{"formula": "CdZn3In2Al2As4S4", "sg": "Cmm2", "xc": "r²SCAN", "total magnetic moment [μB/formula unit]": 0.00}
{"formula": "Au5Ni4", "sg": "I4/mmm", "xc": "PBEsol", "remark": "another spin order may be lower", "total magnetic moment [μB/formula unit]": 0.96}
{"formula": "SrAlSnH", "sg": "No. 156", "xc": "r2SCAN+rVV10", "total magnetic moment [μB/formula unit]": 0.00}
{"formula": "CrMnSi₄", "sg": "No. 180", "xc": "r²SCAN", "remark": "the magnetic order is undecided", "total magnetic moment [μB/formula unit]": 1.00}
{"formula": "Heusler-type Mn₃Si", "xc": "PBEsol", "remark": "doubtful", "total magnetic moment [μB/formula unit]": 1.07}
{"formula": "Zr₅NiSb₃", "sg": "No. 193", "xc": "r²SCAN", "total magnetic moment [μB/formula unit]": 0.00}
{"formula": "K8Ni2Se2Cl7", "sg": "I4/mmm", "xc": "r²SCAN", "remark": "the magnetic order is undecided", "total magnetic moment [μB/formula unit]": 2.22}
{"formula": "Ti₂Al", "sg": "No. 194", "xc": "r²SCAN", "total magnetic moment [μB/formula unit]": 0.00}